DFT results

At the r2SCAN meta-GGA level, InPt₄Sr (F-43m, cubic) shows a shear modulus of 45.9 GPa, a Young's modulus of 125 GPa, a Poisson ratio of 0.36, a density of 14.4 g/cm³, a hydrostatic bulk modulus of 147 GPa and a universal anisotropy index of 0.13. At the r2SCAN meta-GGA level, the Al₁₆Pt₇Zr₆(111) surface (Fm-3m, cubic) (3 Zr termination above 3 Al) shows a work function of 4.1 eV. According to HSE06 hybrid DFT, BiSbS₂O₆F₂ (Pm, monoclinic) has an energy of formation of -1.4 eV per atom. At the r2SCAN meta-GGA level, SrMgAg2 (P63/mmc) shows a volume of 26 Å³ per atom. At the LAK level, Cu₄MgCaSi₂Se₆Te₂ (Cm, monoclinic) (remark: doubtful: it includes the strain energy of another functional's geometry) shows an energy of mixing from MgCu2SiSe3Te and CaCu2SiSe3Te in the Cm structure of 13.57 meV/atom. At the r2SCAN + spin-orbit coupling level, ScMgCo (Cmcm) shows a spin magnetisation of 0.16 T. At the r2SCAN+rVV10 level, ScHgCsCl₆ (P312, trigonal) shows a mean Bader basin volume (Cs) of 39.1 Å³, a mean Bader basin volume (Hg) of 19.8 Å³, a mean Bader basin volume (Sc) of 9.7 Å³ and a mean Bader basin volume (Cl) of 32.8 Å³. At the PBEsol+SOC level, PdTe5 (C2/m) (+1% biaxial strain in the (001) plane) shows a density of states within about 0.2 eV of the Fermi level of 0.197 states/eV per atom. According to r2SCAN meta-GGA, MnNi2Pt (P4/mmm) has a permittivity at 633 nm (ε1) of 9.6 and a permittivity at 633 nm (ε2) of 23. According to r2SCAN+rVV10, Ga₂AuLiTe₄ (I-4, tetragonal) has a net moment of 0.0 μB per atom. At the MACE-MPA-0 (machine-learned potential) level, SiGe₃ (R3m, rhombohedral) ((0001) biaxial strain, ε∥ = +3%, ε⊥ = 0) shows an energy relative to the unstrained cell of 21.41 meV/atom and a mean in-plane stress, positive in tension of 4.662 GPa. According to r2SCAN meta-GGA, Ir₂Ti (Immm, orthorhombic) has a density of 16.33 g/cm³, an energy above competing phases of 303 meV/atom, a cohesive energy of 6.86 eV/atom and a states at Fermi level of 1.20 per eV per atom. According to r2SCAN+rVV10 and r2SCAN, Ge₂SiSe₆ (C2/c, monoclinic) has an electron Frohlich coupling of 0.710, an electron polaron binding of 19 meV, an electron polaron mass of 0.62 m_e, a hole Frohlich coupling of 1.05, a hole polaron binding of 28 meV and a hole polaron mass of 1.5 m_e. At the r2SCAN+rVV10 level, Fm-3m KH(110) on P-1 Ca2V2O7(001) shows a work of separation of 0.738 J/m², a shortest distance across of 2.26 Å and an interface dipole of -0.868 eV. At the r2SCAN meta-GGA level, Al₂Au₆Ti (Fmmm, orthorhombic) shows a reflectance (450 nm) of 53 %, a reflectance (550 nm) of 54 %, a reflectance (633 nm) of 57 % and a reflectance (650 nm) of 57 %. According to r2SCAN + spin-orbit coupling, MoW₂S₆ (P3m1, trigonal) (remark: The undoped crystal's own electrons and holes change the coefficient by 10 μV/K or more up to 10¹⁸ per cm³ at 900 K, and the second set's often at heavier doping and lower temperature too. Those values hang on the gap, and on giving electrons and holes the same relaxation time. r2SCAN usually makes a gap too narrow. HSE06 gives these bands a gap of 1.35 eV) has a undoped Seebeck coefficient (a, 600 K) of -165 μV/K and a undoped Seebeck coefficient (a, 900 K) of -75 μV/K. According to r2SCAN+rVV10 with HSE06 band edges, a tetragonal WO₃(001)/orthorhombic Ta₃N₅(110) stack has a valence offset (film less substrate) of -1.90 eV and a conduction offset (film less substrate) of -2.47 eV. At the r2SCAN shifted to the HSE06 gap level, Au₃Tm₃Sb₄ (I-43d, cubic) (remark: 4f levels left out) shows a refractive index at long wavelengths of 4.61, an electronic permittivity of 21.3, a refractive index at 589 nm of 5.38, an onset of direct absorption at 1 per μm of 1.28 eV, a computed onset above band gap of 0.31 eV and an onset of direct absorption at 10 per μm of 1.62 eV. At the r2SCAN+U level, TlSrNpBr6 (P-31c) shows a sizes of spin moments (with spin-orbit coupling, Np) of 3.65 μB and a net spin moment (with spin-orbit coupling) of 3.88 μB per formula unit. According to r2SCAN+rVV10, the Bi₂Mg₅Te₂(102) surface (P4₂/nmc, tetragonal) has a surface energy of 0.5 J/m². According to Boltzmann equation in r2SCAN, Zn₂TeS (I-42d, tetragonal) has a share of the lattice thermal conductivity that is tunnelling between modes at 300 K by the Boltzmann equation in r2SCAN of 0.90 %, a ratio of the best direction's lattice thermal conductivity to the worst's at 300 K by the Boltzmann equation in r2SCAN of 1.02, a lattice thermal conductivity in its worst direction at 300 K by the Boltzmann equation in r2SCAN of 13.96 W/(m K), a mean width of the phonons, as a share of their frequency, at 300 K by the Boltzmann equation in r2SCAN of 1.51 % and a mean lattice thermal conductivity in r2SCAN at 300 K of 14.1 W/(m K). According to r2SCAN meta-GGA, ZrCs₂As₂O₆ (P-3m1, trigonal) has a volume of 19 Å³ per atom. According to r2SCAN meta-GGA, IrNiCaP₂ (I-4m2, tetragonal) has an interband ε2 (0.5 eV) of 64, an interband ε2 (0.75 eV) of 45, an interband ε2 (1 eV) of 27, an interband ε2 (1.25 eV) of 16, an interband ε2 (1.5 eV) of 17 and an interband ε2 (2 eV) of 13. According to r2SCAN meta-GGA, Y₄PNS₂ (P2/m, monoclinic) has a wavelength (dip in reflectance) of 540 nm and a reflectance (dip in reflectance) of 10 %.